DFT results

ZrMnGe in #62, (010)-oriented surface, 3.7-Å-thick slab | SCAN+rVV10 | electron work function 4.09 eV
Sc8Te in #139, (301)-oriented surface | r²SCAN+rVV10 | electron work function 3.68 eV
V4Rh in #12, (001)-oriented surface, 7.9-Å-thick slab | DFT (PBEsol) | electron work function 3.97 eV
Ca19Ag8N7 in Fm-3m, (311) surface, ending in 2 Ca (out of Ca7Ag) over Ag, N, Ca5Ag (out of Ca7Ag) and 2 N | DFT (r2SCAN) | electron work function 3.00 eV
BaNb5O8 in #83, (100)-oriented surface | DFT (r2SCAN) | electron work function 2.21 eV
TbPd2Si2 in #139, (001)-oriented surface, outermost layer Si, subsurface 2 Pd | DFT (r2SCAN) | electron work function 4.61 eV
RhNi3 in #221, (111)-oriented surface, 8.2-Å-thick slab | r²SCAN+rVV10 (remark: doubtful) | electron work function 5.01 eV
SrNi2Al9 in #191, (10-10)-oriented surface, outermost layer a half layer of SrAl, subsurface 2 Al | DFT (r2SCAN) | electron work function 3.56 eV
FeNi5Ge2 in #141, (101)-oriented surface | DFT (r2SCAN) | electron work function 4.66 eV
CaZn2Si2 in #139, (101)-oriented surface, outermost layer Ca, subsurface Zn | DFT (r2SCAN) | electron work function 2.59 eV
Pd13Ga5 in #12, (40-1)-oriented surface | DFT (r2SCAN) | electron work function 4.64 eV
MgCoGe in P4/nmm, (100) surface, 5.8 Å film | hybrid DFT (HSE06) | electron work function 4.16 eV
YIr3 in #12, (100)-oriented surface, 4.3-Å-thick slab | r²SCAN+rVV10 | electron work function 4.38 eV
PuB12 in #225, (001)-oriented surface, 3.7-Å-thick slab | DFT (PBEsol) | electron work function 5.84 eV
MgZrPd2 in #123, (110)-oriented surface, 6.8-Å-thick slab | DFT (r2SCAN) | electron work function 3.98 eV
ZrNbAlC in #187, (11-20)-oriented surface, 6.3-Å-thick slab | DFT-LDA | electron work function 3.01 eV
Zr19C16As4 in #12, (100)-oriented surface | DFT (r2SCAN) | electron work function 3.91 eV
Ca2GaAl2 in C2/m, (010) surface, 6.7 Å film | DFT (r2SCAN) | electron work function 3.43 eV
BaPtAl in #187, (0001)-oriented surface | DFT (r2SCAN) | electron work function 1.77 eV
Nb3RuPtB4 in Pmmn, (001) surface | DFT (PBEsol) | electron work function 5.34 eV
LaRu4Sb12 in Im-3, (211) surface, ending in Sb over Sb and Sb | DFT (r2SCAN) | electron work function 4.70 eV
Sc4Ir3Ag in R-3m, (11-20) surface, 6.8 Å film | DFT (r2SCAN) | electron work function 3.92 eV
LaRuCoB2 in #119, (100)-oriented surface, 7.5-Å-thick slab | DFT (PBEsol) | electron work function 4.10 eV
CaMgY2 in #123, (110)-oriented surface, 10.6-Å-thick slab | HSE12s | electron work function 3.09 eV